[r2SCAN+rVV10] TiSc3Cs3S8 [R-3m]: conventional cell volume (hexagonal axes) = 1174 Å³, number of atoms in the cell = 45
[rVV10] Sn4S6TeSe [Cm]: conventional cell volume = 619.7 Å³, number of formula units Z = 2
[DFT (PBE)] orthorhombic tridymite (SiO2) [C2221]: conventional cell volume (24 atoms) = 377.1 Å³
[r2SCAN+U+rVV10] CoLiRbCl4 [P21/m]: conventional cell volume (14 atoms) = 346.8 Å³, volume per atom = 24.77 Å³
[DFT (r2SCAN)] semseyite (Pb9Sb8S21): conventional cell volume = 4091 Å³, number of atoms in the cell = 152
[EAM (force field)] Cu3PdPt2 [P4/mmm]: conventional cell volume = 77.75 Å³, number of formula units Z = 1
[DFT (r2SCAN)] Al3Fe8Sc [P3m1]: conventional cell volume (Z = 1) = 158.9 Å³
[DFT (PBEsol)] Cd2CaAs2 [P-3m1]: conventional cell volume (Z = 1) = 117.6 Å³
[SevenNet-0 (machine-learned potential)] NbCa2O4 [I4/mmm]: conventional cell volume (Z = 2) = 195.5 Å³
[DFT (PBEsol)] Nb2Si2CN [P4mm]: conventional cell volume = 68.45 Å³, number of atoms in the cell = 6
[GFN1-xTB (tight binding)] rock-salt TiC [Fm-3m]: conventional cell volume (8 atoms) = 78.38 Å³
[DFT (PBE)] GaBiO4 [P3121]: conventional cell volume (18 atoms) = 304.9 Å³